First-principles data

DFT-PBEsol run on Ba3SrMg2S4Br4 (Amm2, orthorhombic) finished: enthalpy of mixing ΔH_mix from the I4/mmm end members Ba2MgS2Br2 and Sr2MgS2Br2 = 1.361 meV atom⁻¹